Simulation summary

DFT (r2SCAN) gives Cu3Cd [Pm-3m, no. 221] an electron-phonon resistivity at 300 K of 4 μΩ-cm. DFT (PBEsol) gives MnCo2Sn3 [Cmmm] an electron-phonon resistivity at 300 K of 50 μΩ-cm. DFT (r2SCAN) predicts that HfSn2 [P6222] has an electron-phonon resistivity at 300 K of 19 μΩ-cm. DFT (PBEsol) predicts that β-Sn [I41/amd] (-2.4% uniaxial strain along [100]) has an electron-phonon resistivity at 300 K of 10 μΩ-cm. As measured, unstrained Sn (body-centered tetragonal, I41/amd) has a resistivity of 11 μΩ cm (293 K).